Computed values

Formula & Symmetry & Case & Theory & Remark & Result \\
\hline
Ni2Mn3O8 & C2/m & - & r2SCAN+U & - & 44 component of the elastic stiffness tensor in Voigt notation 117 GPa; 55 component of the elastic stiffness tensor in Voigt notation 56.5 GPa; 66 component of the elastic stiffness tensor in Voigt notation 59.9 GPa; 15 component of the elastic stiffness tensor in Voigt notation 41.5 GPa; 25 component of the elastic stiffness tensor in Voigt notation 5.5 GPa; 35 component of the elastic stiffness tensor in Voigt notation 7.3 GPa \\
cesium nonachlorodithallate(III) & R-3c & - & r2SCAN+rVV10 & - & band center ε_3p − E_VBM of occupied Cl states -0.98 eV \\
orthorhombic NaMgF3(001) with a cubic RuAl(100) overlayer & - & - & r2SCAN+rVV10 & this method failed a lab check: work of separation & work of interfacial separation 0.91 J/m² \\
La2CuNiO5 & C2/c & - & r2SCAN+U & - & maximum local magnetic moment 1.57 μB; magnetisation μ_0M 0.00 T \\
ordered FeGe0.5Si0.5(001) surface & P4/mmm & without spin polarization & r2SCAN+rVV10 & - & work function φ 4.60 eV \\
YAlGe & I4/mmm & neutral Ge antisite on the Al site (Ge_Al), 30 atoms/cell & HSE06 & - & electronic density of states near the Fermi level (within about 0.4 eV) 0.348 states/eV per atom \\
BaMg3(P2O7)2 & P2_1/c & - & r2SCAN shifted to the HSE06 gap & - & refractive index in the long-wavelength limit 1.62; ε_∞ 2.61; index of refraction n for 589 nm light 1.63; birefringence Δn at long wavelengths 0.016; optical birefringence at 589 nm 0.017; Abbe coefficient 85 \\
Cs2Pa3IrO12 & C2/m & - & HSE06 & - & max. abs. magnetic moment per Ir atom (within atomic spheres) 0.76 μB; max. abs. magnetic moment per O atom (within atomic spheres) 0.12 μB \\
C32H26CrN6S8 & P-1 & - & r2SCAN+rVV10 & - & spin splitting between the valence band edges 0.70 eV; opposite-spin CBM relative to the overall CBM 0.97 eV \\
GaSeO & P1 & - & GGA-PBEsol & - & cell volume per atom 16.6 Å3/atom \\
Sr3CaAu & Cm & - & r²SCAN & - & mean Sr Bader volume 39.6 Å3; mean Ca Bader volume 37.4 Å3; mean Au Bader volume 57.2 Å3 \\
La6IrP2Se3 & C2/m & - & r2SCAN+rVV10 & - & optical dielectric constant (real part, 633 nm) 7.3; ε″(633 nm) 1.9 \\